First-principles data

Cl3Zr2 [P-3m1] was studied in r2SCAN+rVV10, where its total magnetic moment equals 0.00 μB/formula unit.
Within r²SCAN, Mn6NaO18Sr5 [P63/mcm] is found to have a magnetic moment of 0.00 μB/formula unit.
Within r2SCAN+SOC, TiPt2Se4Te2 [P-3m1] is found to have a total magnetic moment of 0.22 μB per formula unit.
Br2Ca3Fe2O5 [Cmmm] was studied in r2SCAN+rVV10, where its total spin moment per formula unit equals 0.00 μB.
Within r2SCAN+D4, AgAlHg2Se4 [I-42m] is found to have a total magnetic moment per formula unit of 0.00 μB.
GeS3Sn [P21/c] was studied in r2SCAN+rVV10, where its magnetic moment per formula unit equals 0.00 μB.
Br6CaCs2Sr [C2/m] was studied in r2SCAN+rVV10, where its total magnetic moment equals 0.00 μB per formula unit.
Within r²SCAN, CN3Y8 [R-3m] is found to have a magnetic moment per formula unit of 0.00 μB.
Within PBEsol, Co2FeTl [Fm-3m] (remark: another spin order may be lower) is found to have a magnetic moment of 5.20 μB per formula unit.
CoNiPt [P-6m2] was studied in PBEsol (remark: another spin order may be lower), where its net moment equals 2.97 μB/formula unit.
Within r2SCAN+rVV10, Be2Cl2CsH3 [P321] is found to have a magnetic moment per formula unit of 0.00 μB.
CoAg [Cmmm] was studied in PBEsol (remark: another spin order may be lower), where its total magnetic moment equals 1.77 μB per formula unit.
F8TaY [P422] was studied in r2SCAN+rVV10, where its total magnetic moment equals 0.00 μB per formula unit.
Within r²SCAN, Ca3O15Sr3V5 [P1] (remark: another spin order may be lower) is found to have a total magnetic moment of 6.99 μB/formula unit.
Cr2Mo [Fd-3m] was studied in r²SCAN, where its magnetic moment equals 0.00 μB per formula unit.
Within r2SCAN+U, beta2-F6Na2U is found to have a magnetic moment per formula unit of 0.00 μB.
As3Hg2P [Pc] was studied in r²SCAN, where its net moment per formula unit equals 0.00 μB.
Within r²SCAN, La3Ni6Zn5 [Immm] is found to have a net moment of 0.00 μB/formula unit.
P4Sr3Y2 [R3] was studied in r²SCAN, where its net magnetic moment equals 0.00 μB per formula unit.
Within r²SCAN, CuH4Pd3 [Pbam] is found to have a magnetic moment of 0.00 μB per formula unit.
B2Ir7Y3 [R-3m] was studied in r²SCAN, where its total magnetic moment per formula unit equals 0.00 μB.
Within SOGGA11, Al5CoNi [Cm] is found to have a total magnetic moment per formula unit of 0.44 Bohr magnetons.
Within r²SCAN, B2FeW2 [P4/mbm] is found to have a magnetic moment of 0.00 μB/formula unit.
Fe3W [P4/mmm] was studied in r²SCAN, where its total spin moment equals 6.7 μB per formula unit.
Within r²SCAN, Mn3S6W [R3] (remark: the magnetic order is undecided) is found to have a total magnetic moment per formula unit of 5.0 μB.
Br6ReTl2 [P-1] was studied in r2SCAN+rVV10, where its net magnetic moment equals 0.00 μB per formula unit.
Within revTPSS, cubic Laves phase Cr2Zr is found to have a total spin moment of 0.00 μB per formula unit.
Within r2SCAN+U, O′3-Na3Ni2O6Sb is found to have a magnetic moment of 0.00 μB per formula unit.
Within r²SCAN, BiInO7Y2 [P-1] is found to have a magnetic moment of 0.00 μB/formula unit.
Ba2O6RuTa [Fm-3m] was studied in PBE, where its total magnetic moment per formula unit equals 1.00 Bohr magnetons.
Within r²SCAN, Au3O4Sb [I-42m] is found to have a magnetic moment of 0.00 μB/formula unit.
Within r²SCAN, Ir3Ge7 [Im-3m] is found to have a magnetic moment of 0.00 μB/formula unit.